With r²SCAN, we obtain for TiMn4Ga [C2/m] an E_hull of 36 meV per atom, a cohesive energy of the solid of 3.56 eV atom⁻¹, a N(EF) of 0.74 per eV per atom, a bare Sommerfeld coefficient of 10.50 mJ/(mol K²) and a D_calc of 6.40 g cm⁻³.
Calculations on La8Ir5Pt [I-4] with r²SCAN yield an E_hull of 0.0 meV per atom, a cohesive energy of the solid of 6.03 eV atom⁻¹, a N(EF) of 0.50 per eV per atom, a bare Sommerfeld coefficient of 16.5 mJ/(mol K²), a D_calc of 10.26 g cm⁻³ and a formation energy with SOC of -0.796 eV atom⁻¹.
With PBEsol+DMFT, we obtain for a (0001) film of NbCo3 (about 14 Å thick, with Ir for the outermost Co) a Sommerfeld coefficient γ of 12.604 mJ/(mol K²).
With r²SCAN, we obtain for CaPd4As2 [P42/mnm] an E_hull of 0.0 meV per atom, a cohesive energy of the solid of 4.16 eV atom⁻¹, a N(EF) of 0.47 per eV per atom, a bare Sommerfeld coefficient of 7.77 mJ/(mol K²) and a D_calc of 8.43 g cm⁻³.
With r²SCAN, we obtain for BaCa6 [C2/m] an E_hull of 16 meV per atom, a cohesive energy of the solid of 2.06 eV atom⁻¹, a N(EF) of 0.98 per eV per atom, a bare Sommerfeld coefficient of 16.24 mJ/(mol K²) and a D_calc of 1.95 g cm⁻³.
With r²SCAN, we obtain for EuNpN3 [Imma] an E_hull of 67 meV per atom, a cohesive energy of the solid of 5.42 eV atom⁻¹, a N(EF) of 1.16 per eV per atom, a bare Sommerfeld coefficient of 13.65 mJ/(mol K²), a D_calc of 10.03 g cm⁻³ and a formation energy with SOC of -1.311 eV atom⁻¹.
With r²SCAN, we obtain for Sr6Ru3O14 [P3] a phonon contribution to the entropy (T = 50 K) of 58 J/(mol K), a phonon contribution to the entropy (T = 100 K) of 179 J/(mol K), a phonon contribution to the entropy (T = 200 K) of 402 J/(mol K), a phonon contribution to the entropy (T = 298 K) of 577 J/(mol K), a phonon contribution to the entropy (T = 600 K) of 936 J/(mol K) and a phonon contribution to the entropy (T = 1000 K) of 1217 J/(mol K).
Calculations on Ti2Mo5Co [Pmmm] with PBEsol+DMFT yield a Sommerfeld coefficient γ of 18.872 mJ/(mol K²).